Simulation summary

* rock salt CaSe (space group Fm-3m): DFT-PBE calculated band gap 2.10 eV [experiment: band gap 3.85 eV (NaCl type, single crystal, 2 K, indirect, X conduction band to Gamma valence band)]